Calculated properties

KHgF (space group P4/nmm) by r2SCAN+rVV10 shifted to the HSE06 gap => calculated absorption onset relative to the band gap 0.31 eV, threshold energy for direct absorption of 10 per micrometer 1.86 eV, η_max of an ideal 0.5 μm thick solar cell (direct transitions only) 20.8 %